With r2SCAN meta-GGA, we obtain for Na₅CuO₂(CO₃) (No. 25) a hole mass (along a) of 6.6 m_e. With r2SCAN meta-GGA, we obtain for foordite tin niobate a hole mass (at 34° from the normal to the bc plane) of 0.48 m_e, a hole mass (at 34° from c) of 1.9 m_e and a hole mass (along b) of 5.3 m_e.